| formula | space group | functional | remark | result |
|---|---|---|---|---|
| CaSnO3/K0.5Ag0.5TaO3 heterojunction on CaSnO3(001) | - | a dielectric-dependent hybrid + SOC | this method failed a lab check: barrier for electrons | electron barrier from the first layer into the second -0.515 eV |
| Nb2PdPt6 | C2/m, #12 | DFT (r2SCAN) | - | interband ε2 (3 eV) 27; interband ε2 (5 eV) 8.7 |